* cubic ReNiBa2O6 [Fm-3m]: DFT-r2SCAN mean local plus induced spin moment per Ni atom 1.99 μB, mean local plus induced spin moment per Re atom 0.99 μB